Computed values

## FeCo2Ir2ZnGa2 (P4mm)
DFT-HSE06 results
remark: another spin order may be lower
total spin moment per formula unit: 6.22 μB

## Ti2PdAg (Fm-3m, cubic)
DFT-PBEsol results
remark: another spin order may be lower
total spin moment per formula unit: 0.79 μB

## Sc2Mn3Ni (P63/mmc, hexagonal)
DFT-r2SCAN results
total spin moment per formula unit: 2.65 μB

## τ-MnAl (P4/mmm)
LDA+SOC results
remark: other calculations of this phase find no net moment
total spin moment per formula unit: 2.28 μB

## La3Si (Cmcm, orthorhombic)
DFT-r2SCAN results
total spin moment per formula unit: 0.00 μB

## Co2Fe (C2/c, monoclinic)
BLYP results
remark: another spin order may be lower
total spin moment per formula unit: 5.54 μB

## Pd8Ni3Pt (P1, triclinic)
DFT-PBEsol results
remark: another spin order may be lower
total spin moment per formula unit: 5.45 μB

## ZrFeP (Pnma, orthorhombic)
DFT-r2SCAN results
total spin moment per formula unit: 0.00 μB

## Ca6Pt5 (Immm, orthorhombic)
DFT-r2SCAN results
total spin moment per formula unit: 0.00 μB

## Hg2Mo2O7 (P-1, triclinic)
DFT-r2SCAN results
total spin moment per formula unit: 0.00 μB

## TaRu4Al3 (Im-3m)
DFT-r2SCAN results
total spin moment per formula unit: 0.00 μB

## Fe6AlBiN2 (Fm-3m, cubic)
DFT-PBEsol results
remark: another spin order may be lower
total spin moment per formula unit: 10.61 μB

## Cr2MoAg12 (I4/m, tetragonal)
MVS results
remark: another spin order may be lower
total spin moment per formula unit: 8.56 μB

## MgP2TiS6 (C2, monoclinic)
DFT-r2SCAN results
remark: not the ground state
total spin moment per formula unit: 1.99 μB

## Ca2FeRh4B4 (Fmmm)
DFT-PBEsol results
total spin moment per formula unit: 0.00 μB

## BaCo2O3 (Cmc21, orthorhombic)
r²SCAN+U results
total spin moment per formula unit: 0.00 μB

## CaIn5N2 (P-3m1)
r²SCAN+rVV10 results
total spin moment per formula unit: 0.00 μB

## MnPdCoCu5 (Pmm2)
PW91 results
remark: another spin order may be lower
total spin moment per formula unit: 5.47 μB

## iron orthogermanate (Pnma, orthorhombic)
r²SCAN+U results
total spin moment per formula unit: 0.00 μB

## Cs2PdCl6 (Fm-3m)
r²SCAN+rVV10 results
total spin moment per formula unit: 0.00 μB

## zinc sulfide (P6422, hexagonal)
DFT-r2SCAN results
total spin moment per formula unit: 0.00 μB

## Sr4CaAu2O8 (I4/mmm, tetragonal)
DFT-r2SCAN results
total spin moment per formula unit: 0.00 μB

## Mn3Pt (P-4m2, tetragonal)
DFT (LDA) results
total spin moment per formula unit: 0.00 μB

## post-aragonite calcium carbonate
r²SCAN+rVV10 results
total spin moment per formula unit: 0.00 μB

## Rb2FeCrS4 (Fddd, orthorhombic)
DFT-r2SCAN results
remark: the magnetic order is undecided
total spin moment per formula unit: 0.00 μB

## alpha-MnS (Fm-3m)
r²SCANh results
total spin moment per formula unit: 0.00 μB

## MnRu3Si8 (C2/m, monoclinic)
DFT-r2SCAN results
total spin moment per formula unit: 0.00 μB

## YSI (Pmmn, orthorhombic)
r²SCAN+D3 results
total spin moment per formula unit: 0.00 μB

## 2H-vanadium disulfide (P63/mmc, hexagonal)
r²SCAN+rVV10 results
total spin moment per formula unit: 0.00 μB

## Ba2MgCoO6 (Fm-3m, cubic)
DFT-r2SCAN results
total spin moment per formula unit: 3.0 μB

## Fe2CoNi (P4/mmm, tetragonal)
DFT (LDA) results
total spin moment per formula unit: 6.89 μB

## Gd2Ni8P (Amm2)
PBE+U results
total spin moment per formula unit: 13.56 μB